DFT results

Compound, Symmetry, Case, Theory, Remark, Static dielectric constant ε0
IrAlLi2O4, "P2/m, No. 10", (100) in-plane biaxial strain of +1%, r2SCAN, -, 19.4
K3Ge(OH)S3·H2O, P-1, -, r2SCAN, -, 8.4
RbKBaSrCl6, R3, -, r2SCAN, -, 5.5
FeIn(AsO4)2, I-4m2, -, r²SCAN+U and HSE06, -, 16.9
enargite-type Cu3PSe4, -, -, r2SCAN, -, 13.8
LuY2LaO6, "P3m1, No. 156", "-1.5% (0001) biaxial strain, out-of-plane dimension fixed", PBEsol, -, 19.3
Cd2SiO4, I4/mmm, -, r2SCAN, -, 22.9
ZnBaP2O7, "P-1, No. 2", -, r²SCAN0, -, 8.2
RhZnAgF6, "P-31c, No. 163", -, r2SCAN, -, 6.1
CdGeAsP, "I2_12_12_1, No. 24", -, r2SCAN, -, 14.8
ordered BaSe0.75Te0.25, "I4/mmm, No. 139", +1% strain applied along the [110] axis, r²SCAN+D3(BJ), -, 12.7
ordered K0.5Na0.5MgSi2O5F, "C2/m, No. 12", -, r2SCAN, -, 6.2
CuAu-ordered In0.5Ga0.5P, -, (001) in-plane biaxial strain of -1.2%, PBEsol, doubtful, 13.8
Ac4Se3SCl4, "P-43m, No. 215", -, r2SCAN, -, 12.3
Ca6GeO8, "Fm-3m, No. 225", -, r²SCANh, -, 11.1
Y2SiMoO8, "I-4, No. 82", (001) in-plane biaxial strain of +2.4%, r2SCAN, -, 16.0
Cd4ZnO5, I4, -, r2SCAN, -, 22.3
Sr2Zr7O16, R-3, -, r2SCAN, -, 20.4
FeVP2O8F2, "P-1, No. 2", -, r²SCAN+U and HSE06, -, 19.1
CuYO3, "Pnma, No. 62", -, r2SCAN, -, 16.9
ordered Ba0.2Sr0.8O, "C2/m, No. 12", -, r2SCAN, -, 21.4
Nb2LaRb2O7Cl, "P4/mmm, No. 123", -, r2SCAN, -, 58.4
MgSrBaTeO6, "F-43m, No. 216", -, r2SCAN, -, 17.1
Rb3AsO4, "P6_3, No. 173", -, PBEsol, -, 5.2